{"formula": "BaP4O11", "sg": "P21/c", "xc": "r2SCAN meta-GGA", "isochoric heat capacity (50 K) [J/(mol K)]": 62, "isochoric heat capacity (100 K) [J/(mol K)]": 117, "isochoric heat capacity (200 K) [J/(mol K)]": 197, "isochoric heat capacity (298 K) [J/(mol K)]": 251, "isochoric heat capacity (600 K) [J/(mol K)]": 336, "isochoric heat capacity (1000 K) [J/(mol K)]": 373}
{"formula": "Y3CuSiSe7", "sg": "P63", "xc": "r2SCAN meta-GGA", "isochoric heat capacity (50 K) [J/(mol K)]": 103, "isochoric heat capacity (100 K) [J/(mol K)]": 202, "isochoric heat capacity (200 K) [J/(mol K)]": 263, "isochoric heat capacity (298 K) [J/(mol K)]": 281, "isochoric heat capacity (600 K) [J/(mol K)]": 294, "isochoric heat capacity (1000 K) [J/(mol K)]": 298}
{"formula": "AgIn4AlSe8", "sg": "P-42m", "xc": "r2SCAN+rVV10", "isochoric heat capacity (50 K) [J/(mol K)]": 141, "isochoric heat capacity (100 K) [J/(mol K)]": 242, "isochoric heat capacity (200 K) [J/(mol K)]": 312, "isochoric heat capacity (298 K) [J/(mol K)]": 332, "isochoric heat capacity (600 K) [J/(mol K)]": 344, "isochoric heat capacity (1000 K) [J/(mol K)]": 347}
{"formula": "LaYO2(O2)", "sg": "Cm", "xc": "r2SCAN meta-GGA", "isochoric heat capacity (50 K) [J/(mol K)]": 17.4, "isochoric heat capacity (100 K) [J/(mol K)]": 53.4, "isochoric heat capacity (200 K) [J/(mol K)]": 100.8, "isochoric heat capacity (298 K) [J/(mol K)]": 121.8, "isochoric heat capacity (600 K) [J/(mol K)]": 141.0, "isochoric heat capacity (1000 K) [J/(mol K)]": 146.4}
{"formula": "Zn2SnGeN4", "sg": "I-4", "xc": "r2SCAN meta-GGA", "isochoric heat capacity (50 K) [J/(mol K)]": 22.4, "isochoric heat capacity (100 K) [J/(mol K)]": 62.4, "isochoric heat capacity (200 K) [J/(mol K)]": 113.6, "isochoric heat capacity (298 K) [J/(mol K)]": 146.4, "isochoric heat capacity (600 K) [J/(mol K)]": 182.4, "isochoric heat capacity (1000 K) [J/(mol K)]": 192.8}
{"formula": "Al2CrS4", "sg": "P-1", "xc": "r2SCAN meta-GGA", "isochoric heat capacity (50 K) [J/(mol K)]": 23.8, "isochoric heat capacity (100 K) [J/(mol K)]": 72.1, "isochoric heat capacity (200 K) [J/(mol K)]": 130.9, "isochoric heat capacity (298 K) [J/(mol K)]": 152.6, "isochoric heat capacity (600 K) [J/(mol K)]": 168.7, "isochoric heat capacity (1000 K) [J/(mol K)]": 172.2}
{"formula": "GaNb3(PO4)6", "sg": "R3", "xc": "r2SCAN meta-GGA", "isochoric heat capacity (50 K) [J/(mol K)]": 82, "isochoric heat capacity (100 K) [J/(mol K)]": 214, "isochoric heat capacity (200 K) [J/(mol K)]": 418, "isochoric heat capacity (298 K) [J/(mol K)]": 544, "isochoric heat capacity (600 K) [J/(mol K)]": 728, "isochoric heat capacity (1000 K) [J/(mol K)]": 796}
{"formula": "Mg2In", "sg": "P-62m", "xc": "r2SCAN meta-GGA", "isochoric heat capacity (50 K) [J/(mol K)]": 25.8, "isochoric heat capacity (100 K) [J/(mol K)]": 51.3, "isochoric heat capacity (200 K) [J/(mol K)]": 67.5, "isochoric heat capacity (298 K) [J/(mol K)]": 71.4, "isochoric heat capacity (600 K) [J/(mol K)]": 73.8, "isochoric heat capacity (1000 K) [J/(mol K)]": 74.4}
{"formula": "Zn3BeO4", "sg": "Pmn21", "xc": "r2SCAN meta-GGA", "isochoric heat capacity (50 K) [J/(mol K)]": 22.4, "isochoric heat capacity (100 K) [J/(mol K)]": 56.8, "isochoric heat capacity (200 K) [J/(mol K)]": 111.2, "isochoric heat capacity (298 K) [J/(mol K)]": 145.6, "isochoric heat capacity (600 K) [J/(mol K)]": 182.4, "isochoric heat capacity (1000 K) [J/(mol K)]": 192.8}
{"formula": "Ca6VN5", "sg": "P63/mcm", "xc": "r2SCAN meta-GGA", "isochoric heat capacity (50 K) [J/(mol K)]": 37, "isochoric heat capacity (100 K) [J/(mol K)]": 118, "isochoric heat capacity (200 K) [J/(mol K)]": 210, "isochoric heat capacity (298 K) [J/(mol K)]": 248, "isochoric heat capacity (600 K) [J/(mol K)]": 283, "isochoric heat capacity (1000 K) [J/(mol K)]": 293}
{"formula": "RbTiBr3", "sg": "P-1", "xc": "r2SCAN+U+rVV10", "isochoric heat capacity (50 K) [J/(mol K)]": 67.5, "isochoric heat capacity (100 K) [J/(mol K)]": 99.5, "isochoric heat capacity (200 K) [J/(mol K)]": 116.5, "isochoric heat capacity (298 K) [J/(mol K)]": 121.0, "isochoric heat capacity (600 K) [J/(mol K)]": 123.5, "isochoric heat capacity (1000 K) [J/(mol K)]": 124.5}
{"formula": "CoNi7", "sg": "Fm-3m", "xc": "r2SCAN meta-GGA", "isochoric heat capacity (50 K) [J/(mol K)]": 24.8, "isochoric heat capacity (100 K) [J/(mol K)]": 97.6, "isochoric heat capacity (200 K) [J/(mol K)]": 163.2, "isochoric heat capacity (298 K) [J/(mol K)]": 182.4, "isochoric heat capacity (600 K) [J/(mol K)]": 195.2, "isochoric heat capacity (1000 K) [J/(mol K)]": 197.6}
{"formula": "Mg2VSbO6", "sg": "R3", "xc": "r2SCAN meta-GGA", "isochoric heat capacity (50 K) [J/(mol K)]": 11, "isochoric heat capacity (100 K) [J/(mol K)]": 53, "isochoric heat capacity (200 K) [J/(mol K)]": 137, "isochoric heat capacity (298 K) [J/(mol K)]": 184, "isochoric heat capacity (600 K) [J/(mol K)]": 229, "isochoric heat capacity (1000 K) [J/(mol K)]": 242}
{"formula": "La3In5S12", "sg": "Ia-3d", "xc": "r2SCAN+rVV10", "isochoric heat capacity (50 K) [J/(mol K)]": 144, "isochoric heat capacity (100 K) [J/(mol K)]": 294, "isochoric heat capacity (200 K) [J/(mol K)]": 422, "isochoric heat capacity (298 K) [J/(mol K)]": 460, "isochoric heat capacity (600 K) [J/(mol K)]": 488, "isochoric heat capacity (1000 K) [J/(mol K)]": 496}
{"formula": "YMgNi4", "sg": "F-43m", "xc": "r2SCAN meta-GGA", "isochoric heat capacity (50 K) [J/(mol K)]": 28.8, "isochoric heat capacity (100 K) [J/(mol K)]": 85.2, "isochoric heat capacity (200 K) [J/(mol K)]": 127.8, "isochoric heat capacity (298 K) [J/(mol K)]": 139.2, "isochoric heat capacity (600 K) [J/(mol K)]": 147.0, "isochoric heat capacity (1000 K) [J/(mol K)]": 148.8}
{"formula": "Sr4BiAsO", "sg": "I4mm", "xc": "r2SCAN+rVV10", "isochoric heat capacity (50 K) [J/(mol K)]": 79.1, "isochoric heat capacity (100 K) [J/(mol K)]": 128.1, "isochoric heat capacity (200 K) [J/(mol K)]": 157.5, "isochoric heat capacity (298 K) [J/(mol K)]": 165.9, "isochoric heat capacity (600 K) [J/(mol K)]": 172.2, "isochoric heat capacity (1000 K) [J/(mol K)]": 173.6}
{"formula": "In2Se3", "sg": "C2/m", "xc": "r2SCAN+rVV10", "isochoric heat capacity (50 K) [J/(mol K)]": 54.5, "isochoric heat capacity (100 K) [J/(mol K)]": 95.0, "isochoric heat capacity (200 K) [J/(mol K)]": 116.0, "isochoric heat capacity (298 K) [J/(mol K)]": 120.5, "isochoric heat capacity (600 K) [J/(mol K)]": 123.5, "isochoric heat capacity (1000 K) [J/(mol K)]": 124.5, "experiment": "In2Se3 (phase not stated): heat capacity = 126 J/(mol K)"}
{"formula": "FeAuO4", "sg": "I41md", "xc": "r2SCAN+U", "isochoric heat capacity (50 K) [J/(mol K)]": 13.8, "isochoric heat capacity (100 K) [J/(mol K)]": 43.8, "isochoric heat capacity (200 K) [J/(mol K)]": 87.0, "isochoric heat capacity (298 K) [J/(mol K)]": 111.6, "isochoric heat capacity (600 K) [J/(mol K)]": 138.0, "isochoric heat capacity (1000 K) [J/(mol K)]": 145.2}
{"formula": "Ge2Sb2Se5", "sg": "P-3m1", "xc": "r2SCAN+rVV10", "isochoric heat capacity (50 K) [J/(mol K)]": 105.3, "isochoric heat capacity (100 K) [J/(mol K)]": 176.4, "isochoric heat capacity (200 K) [J/(mol K)]": 210.6, "isochoric heat capacity (298 K) [J/(mol K)]": 217.8, "isochoric heat capacity (600 K) [J/(mol K)]": 223.2, "isochoric heat capacity (1000 K) [J/(mol K)]": 224.1}
{"formula": "Cu2CdSiTe2S2", "sg": "Fmm2", "xc": "r2SCAN meta-GGA", "isochoric heat capacity (50 K) [J/(mol K)]": 71.2, "isochoric heat capacity (100 K) [J/(mol K)]": 126.4, "isochoric heat capacity (200 K) [J/(mol K)]": 170.4, "isochoric heat capacity (298 K) [J/(mol K)]": 184.8, "isochoric heat capacity (600 K) [J/(mol K)]": 195.2, "isochoric heat capacity (1000 K) [J/(mol K)]": 198.4}
{"formula": "YAlCO", "sg": "P63mc", "xc": "r2SCAN meta-GGA", "isochoric heat capacity (50 K) [J/(mol K)]": 7.6, "isochoric heat capacity (100 K) [J/(mol K)]": 25.2, "isochoric heat capacity (200 K) [J/(mol K)]": 57.2, "isochoric heat capacity (298 K) [J/(mol K)]": 74.4, "isochoric heat capacity (600 K) [J/(mol K)]": 92.0, "isochoric heat capacity (1000 K) [J/(mol K)]": 96.8}
{"formula": "SrCu2S2", "sg": "Pnma", "xc": "r2SCAN meta-GGA", "isochoric heat capacity (50 K) [J/(mol K)]": 42.0, "isochoric heat capacity (100 K) [J/(mol K)]": 81.5, "isochoric heat capacity (200 K) [J/(mol K)]": 109.5, "isochoric heat capacity (298 K) [J/(mol K)]": 117.5, "isochoric heat capacity (600 K) [J/(mol K)]": 123.0, "isochoric heat capacity (1000 K) [J/(mol K)]": 124.0}
{"formula": "Zr2Pd2InSb", "sg": "I-42d", "xc": "r2SCAN meta-GGA", "isochoric heat capacity (50 K) [J/(mol K)]": 45.0, "isochoric heat capacity (100 K) [J/(mol K)]": 102.0, "isochoric heat capacity (200 K) [J/(mol K)]": 135.0, "isochoric heat capacity (298 K) [J/(mol K)]": 142.8, "isochoric heat capacity (600 K) [J/(mol K)]": 148.2, "isochoric heat capacity (1000 K) [J/(mol K)]": 148.8}
{"formula": "Be2C", "sg": "Fm-3m", "xc": "r2SCAN meta-GGA", "isochoric heat capacity (50 K) [J/(mol K)]": 0.3, "isochoric heat capacity (100 K) [J/(mol K)]": 3.0, "isochoric heat capacity (200 K) [J/(mol K)]": 20.1, "isochoric heat capacity (298 K) [J/(mol K)]": 37.5, "isochoric heat capacity (600 K) [J/(mol K)]": 61.8, "isochoric heat capacity (1000 K) [J/(mol K)]": 69.6, "experiment": "heat capacity = 41.97 J/(mol K) (CaF2 type)"}
{"formula": "Rb3CeAc2S6", "sg": "C2/m", "xc": "r2SCAN+rVV10", "isochoric heat capacity (50 K) [J/(mol K)]": 116, "isochoric heat capacity (100 K) [J/(mol K)]": 211, "isochoric heat capacity (200 K) [J/(mol K)]": 271, "isochoric heat capacity (298 K) [J/(mol K)]": 286, "isochoric heat capacity (600 K) [J/(mol K)]": 296, "isochoric heat capacity (1000 K) [J/(mol K)]": 298}
{"formula": "linarite (PbCu(SO4)(OH)2)", "xc": "r2SCAN+rVV10", "isochoric heat capacity (50 K) [J/(mol K)]": 44, "isochoric heat capacity (100 K) [J/(mol K)]": 84, "isochoric heat capacity (200 K) [J/(mol K)]": 134, "isochoric heat capacity (298 K) [J/(mol K)]": 168, "isochoric heat capacity (600 K) [J/(mol K)]": 222, "isochoric heat capacity (1000 K) [J/(mol K)]": 246}
{"formula": "TaNiS5", "sg": "Cmcm", "xc": "r2SCAN+rVV10", "isochoric heat capacity (50 K) [J/(mol K)]": 25.2, "isochoric heat capacity (100 K) [J/(mol K)]": 75.6, "isochoric heat capacity (200 K) [J/(mol K)]": 135.1, "isochoric heat capacity (298 K) [J/(mol K)]": 154.7, "isochoric heat capacity (600 K) [J/(mol K)]": 169.4, "isochoric heat capacity (1000 K) [J/(mol K)]": 172.9}
{"formula": "Ca2MgMoO6", "sg": "P21/c", "xc": "r2SCAN meta-GGA", "isochoric heat capacity (50 K) [J/(mol K)]": 21, "isochoric heat capacity (100 K) [J/(mol K)]": 73, "isochoric heat capacity (200 K) [J/(mol K)]": 151, "isochoric heat capacity (298 K) [J/(mol K)]": 191, "isochoric heat capacity (600 K) [J/(mol K)]": 232, "isochoric heat capacity (1000 K) [J/(mol K)]": 243}
{"formula": "Ba3SrS4", "sg": "Cmmm", "xc": "r2SCAN+rVV10", "isochoric heat capacity (50 K) [J/(mol K)]": 74.4, "isochoric heat capacity (100 K) [J/(mol K)]": 142.4, "isochoric heat capacity (200 K) [J/(mol K)]": 181.6, "isochoric heat capacity (298 K) [J/(mol K)]": 191.2, "isochoric heat capacity (600 K) [J/(mol K)]": 197.6, "isochoric heat capacity (1000 K) [J/(mol K)]": 198.4}
{"formula": "Sc3In3ZrSe8", "sg": "R-3m", "xc": "r2SCAN+rVV10", "isochoric heat capacity (50 K) [J/(mol K)]": 156, "isochoric heat capacity (100 K) [J/(mol K)]": 274, "isochoric heat capacity (200 K) [J/(mol K)]": 344, "isochoric heat capacity (298 K) [J/(mol K)]": 360, "isochoric heat capacity (600 K) [J/(mol K)]": 370, "isochoric heat capacity (1000 K) [J/(mol K)]": 374}
{"formula": "MgNi2O3", "sg": "Immm", "xc": "r2SCAN+U", "isochoric heat capacity (50 K) [J/(mol K)]": 6.6, "isochoric heat capacity (100 K) [J/(mol K)]": 36.6, "isochoric heat capacity (200 K) [J/(mol K)]": 90.6, "isochoric heat capacity (298 K) [J/(mol K)]": 117.0, "isochoric heat capacity (600 K) [J/(mol K)]": 140.4, "isochoric heat capacity (1000 K) [J/(mol K)]": 146.4}
{"formula": "Zr4Ni2N", "sg": "Fd-3m", "xc": "r2SCAN meta-GGA", "isochoric heat capacity (50 K) [J/(mol K)]": 42.0, "isochoric heat capacity (100 K) [J/(mol K)]": 99.4, "isochoric heat capacity (200 K) [J/(mol K)]": 142.8, "isochoric heat capacity (298 K) [J/(mol K)]": 157.5, "isochoric heat capacity (600 K) [J/(mol K)]": 170.1, "isochoric heat capacity (1000 K) [J/(mol K)]": 172.9}